{"formula": "SrGdAuSe3", "sg": "Cmcm", "xc": "r2SCAN+rVV10", "nearest neighbours (Au–Se) [Å]": 2.58, "nearest neighbours (Gd–Se) [Å]": 2.93, "nearest neighbours (Sr–Se) [Å]": 3.10}